hybrid DFT (HSE06) predicts that niobium indium carbide (Nb$_{2}$InC) (space group R3m) has a volume of the conventional unit cell (hexagonal axes) of 186.7 Å³, a number of atoms in the cell of 12 and a volume per atom of 15.56 Å³.
vdW-DF2 gives Ag$_{3}$FrS$_{2}$ (space group P$\bar{3}$m1) (remark: doubtful: it relaxed to a cell whose proportions differ from the given one's by over 8%) a volume of the conventional unit cell of 207.8 Å³ and a number of formula units Z of 1.
optB88-vdW gives GaAlZn$_{2}$Au$_{4}$La$_{2}$ (space group C222) (remark: doubtful: it relaxed to a cell whose proportions differ from the given one's by over 8%) a volume of the conventional unit cell of 426.0 Å³ and a number of formula units Z of 2.
PET-OMAD-S (machine-learned potential) gives Ga$_{3}$As$_{2}$Sb (space group Cmc2$_{1}$) a volume of the conventional unit cell (Z = 4) of 589.0 Å³.
BEEF-vdW gives cristobalite-type PNO (space group I2$_{1}$2$_{1}$2$_{1}$) a volume of the conventional unit cell of 152.2 Å³, a number of atoms in the cell of 12 and a volume per atom of 12.69 Å³.
MS2 predicts that CsSbSe$_{2}$ (space group P2$_{1}$/c) has a volume of the conventional unit cell (Z = 4) of 584.0 Å³ and a volume per atom of 36.50 Å³.
DFT (LDA) predicts that MgIr2ZnGa2 (space group P-3m1) has a volume of the conventional unit cell of 83.78 Å³ and a number of formula units Z of 1.
optPBE-vdW predicts that LaNi2PO (space group Cmcm) has a volume of the conventional unit cell (20 atoms) of 283.4 Å³ and a volume per atom of 14.17 Å³.
PET-MAD-S 1.6 (machine-learned potential) gives TaSiC$_{2}$ (space group R3m) a volume of the conventional unit cell (hexagonal axes, 12 atoms) of 146.5 Å³.
DFT (r2SCAN) predicts that CaIrZn3 (space group P4/nmm) has a volume of the conventional unit cell (Z = 2) of 192.3 Å³.
SevenNet-l3i5 (machine-learned potential) gives CdZnAlIn3O8 (space group R3m) a volume of the conventional unit cell (hexagonal axes) of 548.5 Å³ and a number of formula units Z of 3.
AM05 gives SnLa$_{2}$O$_{2}$ (space group I4/mmm) a volume of the conventional unit cell of 232.0 Å³ and a number of formula units Z of 2.
MEAM (force field) predicts that Pd$_{11}$V (space group Cmmm) has a volume of the conventional unit cell (Z = 2) of 351.3 Å³ and a volume per atom of 14.64 Å³.
DFT (PBEsol) predicts that AlMoTi (space group F$\bar{4}$3m) has a volume of the conventional unit cell of 220.5 Å³ and a number of atoms in the cell of 12.
PET-MAD-S 1.6 (machine-learned potential) gives MoReTaP$_{3}$ (space group Cm) a volume of the conventional unit cell (Z = 2) of 175.9 Å³.
DFT (r2SCAN) gives SnCuTi (space group P6$_{3}$mc) a volume of the conventional unit cell (Z = 2) of 100.7 Å³.
rev-vdW-DF2 predicts that AlGa$_{2}$In$_{2}$N$_{5}$ (space group R3m) has a volume of the conventional unit cell (hexagonal axes) of 390.5 Å³ and a number of formula units Z of 3.
r2SCAN+U gives β-manganese dioxide a volume of the conventional unit cell of 55.44 Å³ and a number of formula units Z of 2.
HISS gives ZnNiLa$_{2}$ (space group Amm2) a volume of the conventional unit cell (8 atoms) of 211.3 Å³ and a volume per atom of 26.41 Å³.
DFT (PBEsol) gives TaLaBa$_{2}$O$_{6}$ (space group I4/m) a volume of the conventional unit cell (20 atoms) of 316.6 Å³.
r2SCAN+U gives Np$_{3}$O$_{7}$F (space group Cmmm) a volume of the conventional unit cell (Z = 2) of 336.8 Å³.
DFT (r2SCAN) predicts that ScGeNbO6 (space group Pbca) has a volume of the conventional unit cell (Z = 8) of 750.2 Å³.
rVV10 predicts that PtPdSe$_{4}$O$_{10}$ (space group P$\bar{1}$) has a volume of the conventional unit cell of 237.4 Å³, a number of formula units Z of 1 and a volume per atom of 14.84 Å³.
HSE06+D3 gives MgSbSe$_{2}$I (space group P2$_{1}$/m) a volume of the conventional unit cell (Z = 2) of 281.4 Å³ and a volume per atom of 28.14 Å³.
r2SCAN+rVV10 gives CaCs$_{4}$F$_{6}$ (space group R$\bar{3}$c) a volume of the conventional unit cell (hexagonal axes) of 1511 Å³ and a number of formula units Z of 6.
DFT (r2SCAN) predicts that Zr4ZnSi (space group P4/mcc) has a volume of the conventional unit cell of 237.0 Å³ and a number of formula units Z of 2.
PET-OMat-S (machine-learned potential) predicts that Zn$_{6}$S$_{5}$Se (space group P3m1) has a volume of the conventional unit cell of 249.0 Å³, a number of formula units Z of 1 and a volume per atom of 20.75 Å³.
DFT (r2SCAN) predicts that Np$_{2}$PbLiO$_{8}$ (space group C2/m) has a volume of the conventional unit cell (Z = 2) of 357.4 Å³ and a volume per atom of 14.89 Å³.
DFT (r2SCAN) predicts that YCu4Si2 (space group P42/mnm) has a volume of the conventional unit cell of 200.9 Å³, a number of formula units Z of 2 and a volume per atom of 14.35 Å³.
DFT (PBE) gives PbSi$_{3}$C$_{2}$Ge$_{2}$ (space group P3m1) a volume of the conventional unit cell of 132.8 Å³ and a number of atoms in the cell of 8.
r2SCAN+rVV10 gives Cs2CrP2 (space group P42/m) a volume of the conventional unit cell of 329.4 Å³ and a number of formula units Z of 2.
AM05 predicts that alpha-germanium telluride has a volume of the conventional unit cell (hexagonal axes) of 158.2 Å³ and a number of formula units Z of 3.